Calculated properties

According to DFT (PBEsol), Cs₂Cd₂SSe₂ in C2/m (with the lattice vectors of Rb₂Cd₂SSe₂) has an ε_s of 11.8. At the DFT (r2SCAN) level, NbCoSi in Pnma shows a compression modulus of 235 GPa. According to DFT (r2SCAN), Nd2Cu2O5 in Pbam has a mean onsite force constant of the neodymium atoms of 176 N/m, a mean onsite force constant of the copper atoms of 251 N/m and a mean onsite force constant of the oxygen atoms of 156 N/m. According to DFT (r2SCAN), a neutral vacant Fe site (VFe) in MoFe₂B₄ in Immm (iron chemical potential at its upper limit) has an unrelaxed E_form of 1.81 eV and a change in total magnetic moment of 1.7 μ_B.